First-principles data

At the r2SCAN+D3(BJ) level, ThOHBr (R-3m) shows a ΔE_f of -2.54 eV atom⁻¹.